formula, space group, system, theory, remark, result
Ba3SrZn2W2O12, R3m, "Sr vacancy, in the growth that favours it most", r²SCAN with HSE06 band edges, further charges may be stable, "defect formation energy ΔHD,q (q = +4, EF = EV) 2.23 eV; defect formation energy ΔHD,q (q = +2, EF = EV) 2.27 eV; defect formation energy ΔHD,q (q = +1, EF = EV) 3.45 eV; defect formation energy ΔHD,q (q = 0, EF = EV) 4.43 eV; defect formation energy ΔHD,q (q = -2, EF = EV) 6.03 eV"
As2 Ca1 Ga2, R3̄m, -, r²SCAN0, -, calculated E_gap 1.15 eV
Ca1 La2 Mg1 O1, P4/mmm, -, r²SCAN+rVV10, -, σ_abs/V for a small spherical nanoparticle in water at λ = 400–700 nm 32 μm²/μm³; σ_abs/V for a small spherical nanoparticle in water at λ = 700–1350 nm 6.9 μm²/μm³
As2 Mg1 Si1(0 1 1), C222, -, r²SCAN, -, specific surface energy 0.71 J/m²
Ba1 Mn1 Mo2 O8, R3̄, -, r²SCAN+U, -, avg. spin mag. moment per Mn (own + induced) 5 μB
Zr4TiSnO12, P21, -, r²SCAN, -, shear elastic modulus 64 GPa; Young's modulus E 171 GPa
Co2PdNi, P-6m2, -, rMS-RPBEl, -, electronic density of states near the Fermi level (within about 0.2 eV) 0.977 states/eV per atom; average band velocity magnitude at EF 3.405 10⁵ m/s; spin polarisation of the electronic states near the Fermi level -68.46 %; maximum local spin moment 1.931 μB
Pna21 ZnCl2(100) on C2/c BiVO4(110), -, -, r²SCAN+rVV10 with HSE06 band edges, -, VBO (ZnCl₂ relative to BiVO₄) -0.877 eV; CBO (ZnCl₂ relative to BiVO₄) 1.55 eV
Co1 N32 Zr31, Pm3̄m, -, r²SCAN, -, formation energy per atom -1.88 eV/atom
"cubic CoSi(110)/monoclinic MoO₂(100), coincidence cell 2", -, -, r²SCAN+rVV10, -, W_sep 1.47 J/m²; shortest distance across the interface 1.68 Å; junction contact potential 0.785 eV
Ag1 Al2 Cu1 O4, P6̄m2, "V_O, site 2g at 0 0 0.18", r²SCAN with HSE06 band edges, further charges may be stable, transition level ε(2+/+) measured from the VBM 0.28 eV; transition level ε(2+/+) measured down from the CBM 2.06 eV; transition level ε(+/0) measured from the VBM 0.74 eV; transition level ε(+/0) measured down from the CBM 1.59 eV
LaFI2, -, "sheet, two layers, parallel, I over I", r²SCAN, -, IP 6.78 eV
C2 Cu1 N1 Zr4(112̄0), R3̄m, 8.2 Å film, HSE, -, electronic density of states near the Fermi level (within about 0.2 eV) 0.311 states/eV per atom
LiNi3Ge, Cmcm, -, r²SCAN, -, Li-site Vzz -0.09 ×10²¹ V/m²; asymmetry parameter of the electric field gradient at Li 0.13; size of the Li NMR quadrupolar coupling CQ 0.088 MHz; highest Li NQR frequency 0.044 MHz; Ge-site Vzz 0.63 ×10²¹ V/m²; asymmetry parameter of the electric field gradient at Ge 0.20
hexagonal Ti₂AlC(0001)/cubic InSb(111)A, -, -, r²SCAN+rVV10 with HSE06 band edges, this method failed a lab check: a barrier's change between two metals on one substrate, Schottky barrier height for electrons 0.232 eV; Schottky barrier height for holes -0.143 eV
Ga1 Li1 Rh1 V1, F4̄3m, -, HSE, -, calculated minimum direct band gap 1.04 eV; calculated band gap with SOC 1.01 eV
B3 O6 Y1, I4̄2d, -, r²SCAN+rVV10, -, net magnetic moment μ 0.00 μB per atom
O6 Sr1 Te1 Zr1(101̄1), P312, -, r²SCAN, may be polar, specific surface energy 0.98 J/m²
C8H6F3IO6S, P-1, -, r²SCAN+rVV10, -, avg. Bader charge (C) 0.40 e; avg. Bader charge (H) 0.29 e; avg. Bader charge (O) -1.29 e; avg. Bader charge (S) 3.49 e; avg. Bader charge (I) 1.29 e; avg. Bader charge (F) -0.67 e
"cubic LiBr(110)/cubic Si(110), coincidence cell 3", -, -, r²SCAN+rVV10, -, W_sep 0.752 J/m²; shortest distance across the interface 2.55 Å; interfacial dipole -1.34 eV
Ba1 O4 Y2, Pnma, -, HSE, -, calculated minimum direct band gap 4.84 eV; calculated band gap with SOC 4.84 eV
Np1 O5 Se1, P2₁/m, "nanosheet, 1 layer", rVV10, "doubtful: the cells may be in different spin or electronic states, so their differences needn't come from the stated change", surface IP 6.14 eV
benitoite-type BaSi₄O₉, -, -, r²SCAN, -, electron DOS effective mass 0.63 m_e; CB effective density of states at room temperature 1.3e+19 cm^-3; energy offset of the second conduction band from the first 0.96 eV; hole eff. mass 2.6 m_e; DOS effective mass m*_DOS (holes) 6.4 m_e; effective DOS Nv (T = 300 K) 4.1e+20 cm^-3
Cu4 Hf3 Ni2, P6̄2m, -, r²SCAN, -, shear elastic modulus 55.0 GPa; Young's modulus E 148 GPa; ν 0.35; density 11.5 g/cm³; hydrostatic bulk modulus 160 GPa; elastic anisotropy index Aᵁ 0.45